DFT results

- CuZnW2O8 (P2): PBEsol unit cell volume 129.9 Å³, number of formula units Z 1
- B2 PdAl: PET-OMAD-S (machine-learned potential) unit cell volume (Z = 1) 28.15 Å³